Calculated properties

| Compound | Symmetry | Case | experiment | Functional | Remark | Result |
|---|---|---|---|---|---|---|
| PbSi4C | Imm2 | -1.2% uniaxial strain along [010] | - | DFT (r2SCAN) | - | lowest zone-center optical phonon frequency (negative if imaginary) 74.57 cm-1 |
| Ru4Al3Ge | Im-3m | - | - | RPA@r2SCAN | - | heat of formation -0.59 eV/atom |
| LaNiPdSnAs | P4/nmm | - | - | DFT (r2SCAN) | - | number of 4s electrons per arsenic atom in filled states 1.6; mean energy of the filled arsenic 4s states measured from the Fermi level -11.37 eV; number of 4p electrons per arsenic atom in filled states 3.6; mean energy of the filled arsenic 4p states measured from the Fermi level -3.76 eV |
| Ag5ZnIn | P4/mmm | - | - | DFT (r2SCAN) | - | bulk modulus B0 87 GPa |
| Mg5ZnO6 | C2/m | holes | - | HSE06+SOC | - | Seebeck coefficient at 900 K and a carrier concentration of 1e+18 cm⁻³ 792 μV/K; Seebeck coefficient at 900 K and a carrier concentration of 1e+19 cm⁻³ 594 μV/K; Seebeck coefficient at 900 K and a carrier concentration of 1e+20 cm⁻³ 398 μV/K; Seebeck coefficient at 900 K and a carrier concentration of 1e+21 cm⁻³ 222 μV/K |
| LaMn2Ni3 | P6/mmm | - | - | DFT (r2SCAN) | - | L* (CIELAB colour) 79; color coordinate a* 2; color parameter b* 3; chroma C* 4 |
| Fd-3m Si(100)/Fd-3m Ge(100) heterointerface, fit 2 | - | - | the interface of Ge with Si: valence band offset = 0.78 eV (in size, unstrained, derived from SiGe alloy core levels assumed as reference, spatially resolved EELS); the interface of Si with Ge: conduction band offset = 0.23 eV (in size, 298 K, n-Ge on p-Si heterojunction, capacitance-voltage) | r2SCAN+rVV10 with HSE06 band edges | - | valence band discontinuity ΔEv (positive if higher in Si) -0.902 eV; conduction band discontinuity ΔEc (positive if higher in Si) -0.457 eV |
| Al2AmCmO6 | Imm2 | - | - | DFT (r2SCAN) | - | heat of formation -3.38 eV/atom |
| amorphous SiO2/largely crystalline HfO2 stack with an P–Ti oxide layer, 75% P and 25% Ti | - | - | - | r2SCAN with HSE06's opening | a learned potential made the glass | calculated band gap Eg of the slab 4.055 eV |
| 27R-SiC | - | -0.8% biaxial strain in the (0001) plane | - | DFT-PBEsol | - | energy relative to the unstrained structure 2.512 meV/atom; average in-plane normal stress (+ tensile, − compressive) -4.942 GPa |
| SrAs2O6 | C2/c | - | - | DFT (r2SCAN) | - | effective mass of electrons 0.49 mₑ |
| Zr2Pd2InP | I-42d | - | - | PET-OMAD-S (machine-learned potential) | - | stiffness matrix element C44 51.41 GPa; νH 0.340; longitudinal sound velocity vl (polycrystalline) 5.017 km/s; transverse wave speed cT in a polycrystalline solid 2.472 km/s; Debye temperature derived from elastic moduli 307.9 K |
| GaCl2I | C2/m | - | - | G0W0+BSE | - | binding energy of the lowest zero-momentum exciton 1.454 eV; lowest bright exciton energy 4.014 eV; n(589 nm) with excitonic effects 1.831 |
| ThSiH | Cmcm | - | - | DFT (r2SCAN) | - | spectral reflectance R(λ) at 450 nm 43 %; spectral reflectance R(λ) at 550 nm 46 %; spectral reflectance R(λ) at 633 nm 51 %; spectral reflectance R(λ) at 650 nm 53 % |
| C14H18ClNO2 | P-1 | - | - | r2SCAN+rVV10 shifted to the HSE06 gap | - | RI (long-wavelength limit) 1.67; optical dielectric constant 2.79; 589 nm refractive index 1.70; optical anisotropy Δn in the long-wavelength limit 0.191; Δn(589 nm) 0.211; Abbe number Vd 36 |
| Ca2FeOsO6 | P21/c | - | - | r2SCAN+U | - | G-modulus 76 GPa; Young's modulus of elasticity 198 GPa |
| YCoC2 | Cmcm | - | - | DFT (r2SCAN) | - | DOS at the Fermi level 0.11 per eV per atom |
| MgMnSiO4 olivine | - | - | - | r2SCAN+U | - | square root of the per-axis mean-square displacement (MSD) of Mg at 0 K 0.051 Å; square root of the per-axis mean-square displacement (MSD) of Mn at 0 K 0.043 Å; square root of the per-axis mean-square displacement (MSD) of Si at 0 K 0.041 Å; square root of the per-axis mean-square displacement (MSD) of O at 0 K 0.054 Å |
| USe2Br2 | P-1 | - | - | r2SCAN+rVV10 | - | me* at 6° from a 16 mₑ; electron effective mass at 15° from c* 41 mₑ |
| C10H20N2O8 | Pc | - | - | r2SCAN+rVV10 | - | energy above the convex hull 127 meV/atom; cohesive energy 4.48 eV/atom; crystallographic density Dx 1.57 g/cm3 |
| Y2InZrN2 | P63/mmc | (10-12) surface | - | DFT-PBEsol | - | work function φ 3.04 eV |
| C2H2Cl2N2PbS2 | P212121 | - | - | r2SCAN+rVV10 | - | number of 2p electrons per nitrogen atom in filled states 3.3; occupied N 2p band centre relative to the VBM -5.97 eV; number of 1s electrons per hydrogen atom in filled states 0.6; occupied H 1s band centre relative to the VBM -8.10 eV; number of 3p electrons per sulfur atom in filled states 4.0; occupied S 3p band centre relative to the VBM -2.85 eV |
| Heusler Co2NbAl | - | - | - | DFT (r2SCAN) | - | width of the spectral range with hyperbolic behavior 0.00 eV; CIELAB chroma C*ab 7; lightness L* 80; a* (+ red, − green) -3; CIE b* -6; minimum plasma energy over polarizations 3.04 eV |
| Mg6SO3Se2 | P1 | +3% biaxial strain in the (100) plane, other dimensions held | - | DFT (r2SCAN) | - | low-frequency dielectric constant 9.4 |